Crystal & Symmetry & Method & Result \\
\hline
triclinic Mg4ZrTi3O12 & No. 2 & GGA-PBEsol & unit cell volume 203.8 Å³; number of atoms in the cell 20 \\
trigonal Hf2SnO2S4 & No. 164 & r2SCAN+rVV10 & cell volume (Z = 1) 169.5 Å³; volume per atom 18.83 Å³ \\
triclinic BiSb2AsO6 & No. 2 & r²SCAN & unit cell volume (Z = 2) 344.4 Å³ \\
CaTiO3 & R3m & r2SCAN+rVV10 & volume of the unit cell (hexagonal axes, Z = 3) 172.5 Å³; volume per atom 11.50 Å³ \\